DFT results

RPBE predicts that the (100) face of tetragonal Sc₃LiSe₄ in I4/mmm has a ΔE_N (RPBE) of 0.87 eV.